Formula; Theory; Remark; Valence band step from the top layer to the bottom layer [eV]
vertical Bi2Te2Se/PtO2 heterostructure of monolayers; r2SCAN+rVV10 with HSE06 band edges; this method failed a lab check: barrier for holes; -2.255
vertical ZrSSe/WTeS heterostructure of monolayers; r2SCAN+rVV10 with HSE06 band edges; this method failed a lab check: barrier for holes; 0.268
PtSTe on PtTe2; r2SCAN+rVV10 with HSE06 band edges; this method failed a lab check: barrier for holes; 0.507
PbI2 on HfNI; r2SCAN+rVV10 with HSE06 band edges; this method failed a lab check: barrier for holes; 1.575
MoSeS on Bi2Te3; r2SCAN+rVV10 with HSE06 band edges; this method failed a lab check: barrier for holes; 0.611